{"compound": "TiIrO4", "space_group": "Cmmm, no. 65", "system": "carbon interstitial (C_i)", "method": "r2SCAN", "Eb of one added C atom [eV]": -2.15, "volume occupied by a single inserted C atom [Å^3]": 11.4, "total magnetic moment of the cell with one extra C atom relative to the pristine cell [Bohr magnetons]": 2.75}